Q: What does r2SCAN give for ZrAgSn (P63mc)?
A: The reflectance (450 nm) is 47 %, the reflectance (550 nm) is 48 %, the reflectance (633 nm) is 48 % and the reflectance (650 nm) is 48 %.

Q: What does r²SCAN+rVV10 give for SrIn<sub>2</sub>Se<sub>4</sub> (Cccm)?
A: The energy above hull is 9 meV/atom, the cohesive energy is 3.78 eV/atom and the density is 5.17 g/cm³.